Computed values

Compound, Symmetry, Method, Result
C5H8N4O3, P2_1, r²SCAN+rVV10, elastic constant (C11) 19.4 GPa; elastic constant (C12) 8.0 GPa; elastic constant (C13) 7.2 GPa; elastic constant (C22) 36.4 GPa; elastic constant (C23) 12.8 GPa; elastic constant (C33) 37.4 GPa
Sc4Ge2C, I4/mmm, r²SCAN, elastic constant (C11) 228 GPa; elastic constant (C12) 24.2 GPa; elastic constant (C13) 40.2 GPa; elastic constant (C33) 211 GPa; elastic constant (C44) 51.4 GPa; elastic constant (C66) 64.4 GPa
Sc3Si5, Fdd2, r²SCAN, elastic constant (C11) 208 GPa; elastic constant (C12) 36.6 GPa; elastic constant (C13) 42.5 GPa; elastic constant (C22) 204 GPa; elastic constant (C23) 50.9 GPa; elastic constant (C33) 188 GPa
ordered PtSe0.25S0.75, P-4m2, r²SCAN, elastic constant (C11) 202 GPa; elastic constant (C12) 55.3 GPa; elastic constant (C13) 122 GPa; elastic constant (C33) 309 GPa; elastic constant (C44) 25.7 GPa; elastic constant (C66) 10.9 GPa